DFT results

We ran DFT-HSE06 on Cs3NaPu2Br9 (space group P-3m1) and found that its computed bandgap E_g for a single spin orientation is 5.54 eV.

We ran DFT-HSE06 on NaTl4Np3S8 (space group R-3m) and found that its computed bandgap E_g for a single spin orientation is 2.25 eV.

When Tl3CrU3S8 (space group R-3m) is calculated with DFT-HSE06, the computed bandgap E_g for a single spin orientation is 2.71 eV.